* SrMgZnF6 (P-31c), holes: HSE06 with spin–orbit coupling (remark: The holes are so heavy that they may hop rather than move in bands, which the calculation assumes) highest power factor normalised by the relaxation time at 300 K 8.2 ×10¹⁰ W/(m K² s), highest power factor normalised by the relaxation time at 600 K 7.9 ×10¹⁰ W/(m K² s), highest power factor normalised by the relaxation time at 900 K 6.8 ×10¹⁰ W/(m K² s)
* monoclinic ordered Sc₂Se₀.₅S₂.₅ (C2/m, no. 12), hole-type charge carriers: r²SCAN with spin–orbit coupling (remark: The undoped crystal's own electrons and holes change the coefficient by 10 μV/K or more up to 10¹⁹ per cm³ at 600 K and up to 10²⁰ at 900 K, and the second set's often at heavier doping and lower temperature too. Those values, of which some even have their sign reversed, hang on the gap, and on giving electrons and holes the same relaxation time. r2SCAN usually makes a gap too narrow. HSE06 gives these bands a gap of 0.95 eV) highest power factor normalised by the relaxation time at 300 K 9.4 ×10¹⁰ W/(m K² s), highest power factor normalised by the relaxation time at 600 K 23 ×10¹⁰ W/(m K² s), highest power factor normalised by the relaxation time at 900 K 36 ×10¹⁰ W/(m K² s)
* K2NaGaAs2 (Ibam), electrons: HSE06 with spin–orbit coupling highest power factor normalised by the relaxation time at 300 K 20 ×10¹⁰ W/(m K² s), highest power factor normalised by the relaxation time at 600 K 44 ×10¹⁰ W/(m K² s), highest power factor normalised by the relaxation time at 900 K 61 ×10¹⁰ W/(m K² s)
* tetragonal Ba₃Zr₂O₇ (I4/mmm, no. 139), hole-type charge carriers: HSE06 with spin–orbit coupling highest power factor normalised by the relaxation time at 300 K 22 ×10¹⁰ W/(m K² s), highest power factor normalised by the relaxation time at 600 K 35 ×10¹⁰ W/(m K² s), highest power factor normalised by the relaxation time at 900 K 41 ×10¹⁰ W/(m K² s)
* trigonal hafnium molybdate (P-3m1, no. 164), hole-type charge carriers: HSE06 with spin–orbit coupling highest power factor normalised by the relaxation time at 300 K 22 ×10¹⁰ W/(m K² s), highest power factor normalised by the relaxation time at 600 K 30 ×10¹⁰ W/(m K² s), highest power factor normalised by the relaxation time at 900 K 33 ×10¹⁰ W/(m K² s)
* tetragonal ordered ZnSe₀.₅S₀.₅ (P-4m2, no. 115), electron transport: r²SCAN with spin–orbit coupling highest power factor normalised by the relaxation time at 300 K 1.6 ×10¹⁰ W/(m K² s), highest power factor normalised by the relaxation time at 600 K 4.4 ×10¹⁰ W/(m K² s), highest power factor normalised by the relaxation time at 900 K 7.9 ×10¹⁰ W/(m K² s)
* Mg4P6N12Se (I-43m), electrons: HSE06 with spin–orbit coupling highest power factor normalised by the relaxation time at 300 K 2.8 ×10¹⁰ W/(m K² s), highest power factor normalised by the relaxation time at 600 K 7.4 ×10¹⁰ W/(m K² s), highest power factor normalised by the relaxation time at 900 K 15 ×10¹⁰ W/(m K² s)
* matlockite-type neodymium oxide chloride, electron transport: HSE06 highest power factor normalised by the relaxation time at 300 K 3.0 ×10¹⁰ W/(m K² s), highest power factor normalised by the relaxation time at 600 K 21 ×10¹⁰ W/(m K² s), highest power factor normalised by the relaxation time at 900 K 45 ×10¹⁰ W/(m K² s)
* 2H-CuScO2 (P63/mmc), holes: HSE06 with spin–orbit coupling highest power factor normalised by the relaxation time at 300 K 38 ×10¹⁰ W/(m K² s), highest power factor normalised by the relaxation time at 600 K 67 ×10¹⁰ W/(m K² s), highest power factor normalised by the relaxation time at 900 K 82 ×10¹⁰ W/(m K² s)
* rhombohedral calcium cyanate (R3c, no. 161), hole-type charge carriers: HSE06 with spin–orbit coupling highest power factor normalised by the relaxation time at 300 K 25 ×10¹⁰ W/(m K² s), highest power factor normalised by the relaxation time at 600 K 22 ×10¹⁰ W/(m K² s), highest power factor normalised by the relaxation time at 900 K 21 ×10¹⁰ W/(m K² s)
* Ag3VO4 (C2/c), electrons: HSE06 with spin–orbit coupling highest power factor normalised by the relaxation time at 300 K 7.8 ×10¹⁰ W/(m K² s), highest power factor normalised by the relaxation time at 600 K 19 ×10¹⁰ W/(m K² s), highest power factor normalised by the relaxation time at 900 K 28 ×10¹⁰ W/(m K² s)
* YMoN3 (C2/c), electrons: r²SCAN with spin–orbit coupling highest power factor normalised by the relaxation time at 300 K 14 ×10¹⁰ W/(m K² s), highest power factor normalised by the relaxation time at 600 K 24 ×10¹⁰ W/(m K² s), highest power factor normalised by the relaxation time at 900 K 28 ×10¹⁰ W/(m K² s)
* orthorhombic calcium indium oxide (Pnma, no. 62), hole-type charge carriers: r²SCAN with spin–orbit coupling highest power factor normalised by the relaxation time at 300 K 22 ×10¹⁰ W/(m K² s), highest power factor normalised by the relaxation time at 600 K 29 ×10¹⁰ W/(m K² s), highest power factor normalised by the relaxation time at 900 K 29 ×10¹⁰ W/(m K² s)
* monoclinic ordered Sn₀.₅Ge₀.₅PO₄ (C2/m, no. 12), hole-type charge carriers: r²SCAN with spin–orbit coupling highest power factor normalised by the relaxation time at 300 K 17 ×10¹⁰ W/(m K² s), highest power factor normalised by the relaxation time at 600 K 30 ×10¹⁰ W/(m K² s), highest power factor normalised by the relaxation time at 900 K 34 ×10¹⁰ W/(m K² s)
* rhombohedral ScHCl (R-3m, no. 166), electron transport: HSE06 with spin–orbit coupling highest power factor normalised by the relaxation time at 300 K 4.7 ×10¹⁰ W/(m K² s), highest power factor normalised by the relaxation time at 600 K 12 ×10¹⁰ W/(m K² s), highest power factor normalised by the relaxation time at 900 K 17 ×10¹⁰ W/(m K² s)
* orthorhombic ZnSiAsP (I2₁2₁2₁, no. 24), electron transport: r²SCAN with spin–orbit coupling highest power factor normalised by the relaxation time at 300 K 7.2 ×10¹⁰ W/(m K² s), highest power factor normalised by the relaxation time at 600 K 22 ×10¹⁰ W/(m K² s), highest power factor normalised by the relaxation time at 900 K 48 ×10¹⁰ W/(m K² s)
* cubic ordered In₀.₂₅Al₀.₇₅Sb (P-43m, no. 215), hole-type charge carriers: r²SCAN with spin–orbit coupling (remark: The undoped crystal's own electrons and holes change the coefficient by 10 μV/K or more up to 10¹⁸ per cm³ at 900 K, and the second set's often at heavier doping and lower temperature too. Those values hang on the gap, and on giving electrons and holes the same relaxation time. r2SCAN usually makes a gap too narrow. HSE06 gives these bands a gap of 1.27 eV) maximum PF/τ at 900 K with a Seebeck coefficient of at least 100 μV/K in magnitude 36 ×10¹⁰ W/(m K² s)
* tetragonal Na₂CaP₄O₁₂ (P4/nbm, no. 125), hole-type charge carriers: r²SCAN with spin–orbit coupling highest power factor normalised by the relaxation time at 300 K 4.4 ×10¹⁰ W/(m K² s), highest power factor normalised by the relaxation time at 600 K 7.1 ×10¹⁰ W/(m K² s)
* monoclinic GeAsSe (C2/m, no. 12), electron transport: HSE06 with spin–orbit coupling highest power factor normalised by the relaxation time at 300 K 19 ×10¹⁰ W/(m K² s), highest power factor normalised by the relaxation time at 600 K 49 ×10¹⁰ W/(m K² s), highest power factor normalised by the relaxation time at 900 K 78 ×10¹⁰ W/(m K² s)
* orthorhombic Rb₂Au₃Tl (Pmma, no. 51), electron transport: HSE06 with spin–orbit coupling highest power factor normalised by the relaxation time at 300 K 3.9 ×10¹⁰ W/(m K² s), highest power factor normalised by the relaxation time at 600 K 10 ×10¹⁰ W/(m K² s), highest power factor normalised by the relaxation time at 900 K 16 ×10¹⁰ W/(m K² s)
* LaCO (C2/m), holes: HSE06 with spin–orbit coupling highest power factor normalised by the relaxation time at 300 K 12 ×10¹⁰ W/(m K² s), highest power factor normalised by the relaxation time at 600 K 27 ×10¹⁰ W/(m K² s), highest power factor normalised by the relaxation time at 900 K 39 ×10¹⁰ W/(m K² s)
* monoclinic magnesium chloroaluminate (C2/c, no. 15), electron transport: r²SCAN with spin–orbit coupling highest power factor normalised by the relaxation time at 300 K 2.8 ×10¹⁰ W/(m K² s), highest power factor normalised by the relaxation time at 600 K 7.8 ×10¹⁰ W/(m K² s), highest power factor normalised by the relaxation time at 900 K 13 ×10¹⁰ W/(m K² s)
* NbVO5 (Pnma), holes: r²SCAN with spin–orbit coupling highest power factor normalised by the relaxation time at 300 K 11 ×10¹⁰ W/(m K² s), highest power factor normalised by the relaxation time at 600 K 20 ×10¹⁰ W/(m K² s), highest power factor normalised by the relaxation time at 900 K 24 ×10¹⁰ W/(m K² s)
* lüneburgite (Mg₃[BPO₄(OH)₃]₂·6H₂O), electron transport: HSE06 with spin–orbit coupling highest power factor normalised by the relaxation time at 300 K 3.0 ×10¹⁰ W/(m K² s), highest power factor normalised by the relaxation time at 600 K 8.3 ×10¹⁰ W/(m K² s), highest power factor normalised by the relaxation time at 900 K 14 ×10¹⁰ W/(m K² s)